Calculated properties

TiCoPt₂ intermetallic (P4/mmm, tetragonal) / DFT (r2SCAN) / magnetic moment 0.0 Bohr magnetons per atom
Ta(110) on LaAlO3(10−14) (rhombohedral perovskite structure) / r2SCAN+rVV10 / interfacial separation 1.44 Å
La₂O₅C (Ama2, orthorhombic) / DFT (r2SCAN) / convex hull distance ΔE_hull 23 meV atom⁻¹ / cohesive energy (E_coh) 6.74 eV/atom / theoretical density 5.33 g/cc
Sc₄Se₅S (C2/m, monoclinic), at 300 K / DFT (r2SCAN) / median speed of heat-carrying phonons along the highest-κ direction 1.7 km/s / median τ of heat-carrying phonons along the κ_max direction 11 ps
sodium copper magnesium selenide NaCuMgSe₂ (P2/c, monoclinic) / DFT (r2SCAN) / volume 24 Å³/atom
Na(100) [Im3̄m]/Mo(100) [Im3̄m] junction / r2SCAN+rVV10 / interface separation energy 1.25 J/m^2 / minimum distance across the interface d_min 3.13 Å / contact potential -1.36 eV
BiBaAsO₆ (P312, trigonal), at 300 K / DFT (r2SCAN) / cutoff frequency for 50% of the phonon heat transport in 100 nm grains 62 cm-1 / cutoff frequency for 90% of the phonon heat transport in 100 nm grains 161 cm-1
hafnium zirconium oxide HfZrO₄ (Pc, monoclinic), +0.5% biaxial strain in the (001) plane / DFT (r2SCAN) / lowest q = 0 optical phonon frequency ν_opt (minus sign if imaginary) 123.2 cm-1 / average ε_∞ 4.871 / direction-averaged n(0) 2.207
Sn₂Sc₆CO (Fm3̄m, cubic) / DFT (r2SCAN) / wavelength of the dip in reflectivity 600 nm / reflectivity at the dip 30 %
yttrium magnesium titanium nitride Y₂MgTiN (P4/mmm, tetragonal) / DFT (r2SCAN) / ρ × λ (worst axis) 29.0 ×10⁻¹⁶ Ω m²
Ti₂TaIn intermetallic (P4/mmm, tetragonal) / DFT (r2SCAN) / fractional change in magnetic moment per fractional change in volume 4.16 / bulk modulus −V(∂P/∂V) 117 GPa
SrTaF7 (P21/m), interstitial F, in the growth that favours it most / r2SCAN with HSE06 band edges / defect formation energy of the +1 charge state for E_F at the valence band edge 1.07 eV / defect formation energy of the 0 charge state for E_F at the valence band edge 1.03 eV / defect formation energy of the -1 charge state for E_F at the valence band edge 4.19 eV
In₅.₃₃₃Sc₀.₆₆₇WO₁₂ (R3̄, rhombohedral), substitutionally disordered alloy / DFT (r2SCAN) / mixing energy 6.0 meV atom⁻¹ / enthalpic interaction parameter 0.193 eV per shared site / theoretical density 7.28 g/cc / relative excess volume V^E/V_Vegard 0.1 %
Y₃Ru₂Rh intermetallic (P4/mmm, tetragonal) / DFT (r2SCAN) / spectral extent of optical hyperbolicity 0.00 eV / average interband ε₂ between 800 and 2500 nm 18
Ca₂BCN (Cmcm, orthorhombic) / DFT (r2SCAN) / magnetic moment 0.0 Bohr magnetons per atom
Ba₂Au₆InAl intermetallic (C2/m, monoclinic) / DFT (r2SCAN) / barium 5d density of states at the Fermi energy per eV per barium atom 0.46 / gold 5d density of states at the Fermi energy per eV per gold atom 0.061 / indium 5s density of states at the Fermi energy per eV per indium atom 0.055 / indium 5p density of states at the Fermi energy per eV per indium atom 0.61 / aluminum 3p density of states at the Fermi energy per eV per aluminum atom 0.53
La₂InSn₉ intermetallic (P4/mmm, tetragonal) / DFT (r2SCAN) / interband ε_2 at 3 eV 12 / interband ε_2 at 5 eV 4.2
Ga₅Y₃O₁₂ garnet / vdW-DF-cx / unit-cell edge length a 12.292 Å [measured: a = 12.27 Å (garnet)]
CaPdZn intermetallic (Imma, orthorhombic) / optB88-vdW / volume 19 Å³/atom
HfIrAu intermetallic (Cmcm, orthorhombic) / r2SCAN+rVV10 / formation enthalpy -0.7 eV/atom
manganese hafnium fluoride Mn₂HfF₈ (C2/m, monoclinic) / r2SCAN+U / electric field gradient V_zz at Mn -3.21 ×10²¹ V/m² / EFG asymmetry parameter η at the Mn site 0.86 / magnitude of the Mn quadrupole coupling constant 25.6 MHz / highest Mn NQR frequency 6.92 MHz / electric field gradient V_zz at Hf 15.5 ×10²¹ V/m² / EFG asymmetry parameter η at the Hf site 0.37
CaMnCl6 (R-3) / hybrid DFT (HSE06) / magnetic moment 0.4 Bohr magnetons per atom
barium palladium tin silicide BaPdSnSi₂ (I4mm, tetragonal) / DFT (r2SCAN) / density of electronic states at ε_F 0.34 per eV per atom
Hf₂Pd₃Pt intermetallic (P4mm, tetragonal) / DFT (r2SCAN) / plasma energy ħω_p 4.48 eV / v_F,rms 4.79 ×10⁵ m/s / resistivity–mean free path product (ρλ) 12.9 ×10⁻¹⁶ Ω m² / plasma frequency along the direction where it is lowest 3.65 eV / Drude plasma energy (maximum over directions) 4.84 eV / figure of merit ρλ along the optimal transport axis 11.4 ×10⁻¹⁶ Ω m²
MgIn intermetallic (P4/mmm, tetragonal), (101) facet, top layer MgIn, then MgIn / DFT (r2SCAN) / γ_surf 0.5 J/m^2
sodium silver platinum bromide NaAgPtBr₆ (P3̄1c, trigonal) / r2SCAN+rVV10 / mean net atomic charge of Na from Bader analysis 0.86 e / mean net atomic charge of Ag from Bader analysis 0.59 e / mean net atomic charge of Pt from Bader analysis 0.66 e / mean net atomic charge of Br from Bader analysis -0.35 e
pseudocubic Si3P4 (P-43m), C on P's site / r2SCAN with HSE06 band edges / (0/-) charge transition level above the VBM 0.61 eV / (0/-) charge transition level below the CBM 0.41 eV
Ti₂Cr₃Mn intermetallic (R3̄m, rhombohedral) / DFT (r2SCAN) / volume 13 Å³/atom
Au₃La₄O₄Cl (Amm2, orthorhombic) / DFT (r2SCAN) / number of electrons in occupied 2p states per O atom 4.7 / VBM-referenced center of mass of the occupied O 2p partial DOS -3.12 eV / number of electrons in occupied 3p states per Cl atom 5.5 / VBM-referenced center of mass of the occupied Cl 3p partial DOS -3.64 eV
copper ruthenium oxide Cu₂RuO₅ (P2₁, monoclinic) / DFT (r2SCAN) / computed bandgap energy 0.0 eV
FeGeSi30 (P1) / HSE06, with r2SCAN's spin-orbit correction / computed photodiode band gap 1.23 eV
magnesium zinc carbide MgZnC (R3̄m, rhombohedral), 2 + 2 superlattice / evGW0@PBEsol / computed bandgap energy 0.8 eV